First-principles data

Crystal  Space group  Theory  Result
rhodium metal (Rh)  Fm-3m, #225  PET-OMAD-S (machine-learned potential)  volume of the unit cell (4 atoms) 53.91 Å³
Ti4InAl  P-6m2, #187  MACE-MPA-0 (machine-learned potential)  volume of the unit cell 105.3 Å³; number of formula units Z 1